At the r²SCAN level, Y2Ni2In in Cmmm, No. 65 shows a superconducting temperature at other mu star (0.10) of 0.00 K and a superconducting temperature at other mu star (0.16) of 0.00 K.

According to r2SCAN+rVV10 with HSE06 band edges, Ga2AsP(100) [zincblende (110)] covered by YbSi2(10-11) (remark: this method failed a lab check: a barrier's change between two metals on one substrate) has an electron barrier of 1.39 eV and a hole barrier of 0.372 eV.

According to r²SCAN, YZr2Al in Cmcm, No. 63 has an interband ε2 (0.5 eV) of 81, an interband ε2 (0.75 eV) of 56, an interband ε2 (1 eV) of 46, an interband ε2 (1.25 eV) of 28, an interband ε2 (1.5 eV) of 24 and an interband ε2 (2 eV) of 14.

At the PET-OMat-S (machine-learned potential) level, MgCdC2N4 in R-3m, No. 166 ((1,1) superlattice) shows a bulk modulus of 93 GPa.

According to r²SCAN, KBa2PCl2 in P63/mmc, No. 194 has a bulk modulus of 25 GPa.

According to r2SCAN+rVV10, TeOF2 in P21, No. 4 has an elastic constant (C44) of 30.4 GPa, an elastic constant (C55) of 11.7 GPa, an elastic constant (C66) of 44.2 GPa, an elastic constant (C15) of 5.2 GPa, an elastic constant (C25) of -5.2 GPa and an elastic constant (C35) of 6.8 GPa.

According to r²SCAN, TiNiIrGa in I-4m2, No. 119 has a states at the Fermi level of 0.19 per eV per atom.

At the r²SCAN level, ordered Sr0.6Ca0.4 in R-3m, No. 166 shows a cohesive energy of 1.90 eV/atom and a density of 2.22 g/cm³.

At the r2SCAN with HSE06 band edges level, the H interstitial in chalcopyrite ZnGeP2 in I-42d, No. 122 shows a transition level above valence band (+1/-1) of 1.25 eV and a transition level below conduction band (+1/-1) of 0.64 eV.

According to r²SCAN, Ba4FeZnN2 in P4/mmm, No. 123 has a shear modulus of 20 GPa and a Young's modulus of 50 GPa.

At the PET-OMat-S (machine-learned potential) level, Mg2PdAl in P63/mmc, No. 194 shows a shear modulus (Hill average) of 42.99 GPa, a Young's modulus (Hill average) of 108.4 GPa, an elastic constant C11 of 146.3 GPa, an elastic constant C12 of 64.40 GPa, an elastic constant C13 of 39.15 GPa and an elastic constant C33 of 113.6 GPa.

According to r2SCAN with HSE06 band edges, substitutional P on the Si site in Be2SnSiAs4 in I-4, No. 82 (remark: further charges may be stable) has a transition level above valence band (+1/0) of 0.96 eV and a transition level below conduction band (+1/0) of 0.35 eV.

At the r²SCAN level, La2CuAu in Pmn21, No. 31 shows a states at the Fermi level of 0.53 per eV per atom.

At the sX-LDA level, Cd2I3Cl3 in C2 (+1% biaxial strain in the (001) plane) shows a calculated band gap of 2.94 eV.

According to WC, the (101) surface of Ca3Al2O6 in I4/mmm, No. 139 (10.8 Å thick) has a calculated smallest direct gap of 3.327 eV.

At the MACE-MPA-0 (machine-learned potential) level, B5N2As2Sb in R3m shows a lowest optical phonon at the zone centre (negative if imaginary) of 59.61 cm⁻¹.

According to r²SCAN, Ce2YRu2 in C2/c, No. 15 has an electrons per atom (filled shells, Ru 4d) of 7.2 and a band centre from the Fermi level (filled shells, Ru 4d) of -2.56 eV.

At the r2SCAN+rVV10 with HSE06 band edges level, substitutional N on the S site in BiInTeS2 in P21/m, No. 11 (lattice site 2e (0.95, 0.25, 0.12), growth environment where the defect forms most readily) shows a formation energy with Fermi level at valence band top (charge +1) of 2.53 eV, a formation energy with Fermi level at valence band top (charge 0) of 2.65 eV and a formation energy with Fermi level at valence band top (charge -1) of 2.79 eV.

According to r²SCAN, La2RhAu in Amm2 has an elastic constant (C11) of 88.9 GPa, an elastic constant (C12) of 59.6 GPa, an elastic constant (C13) of 69.0 GPa, an elastic constant (C22) of 92.0 GPa, an elastic constant (C23) of 52.1 GPa and an elastic constant (C33) of 109 GPa.

At the r²SCAN level, Mg4ZnSn in R-3m, No. 166 shows a resistivity times mean free path along worst axis of 16.3 ×10⁻¹⁶ Ω m².

At the HSE06 with spin–orbit coupling level, holes in SrTaAsO6 in P312 (remark: The holes are so heavy that they may hop rather than move in bands, which the calculation assumes) shows a highest power factor over relaxation time (300 K) of 15 ×10¹⁰ W/(m K² s), a highest power factor over relaxation time (600 K) of 16 ×10¹⁰ W/(m K² s) and a highest power factor over relaxation time (900 K) of 17 ×10¹⁰ W/(m K² s).

At the HSE06 level, Fr2KAgF6 in Fm-3m, No. 225 shows a calculated least direct gap of 3.08 eV and a calculated band gap with spin-orbit coupling of 3.06 eV.

According to r²SCAN, Zr8C4O3 in R-3m, No. 166 has a phonon-limited resistivity at 300 K of 42.4 μΩ cm.

According to r²SCAN, Y2Pd4Al5 in Fmmm, No. 69 has a states at the Fermi level per eV per atom of its element (Y 4d) of 0.48, a states at the Fermi level per eV per atom of its element (Pd 4d) of 0.15 and a states at the Fermi level per eV per atom of its element (Al 3p) of 0.27.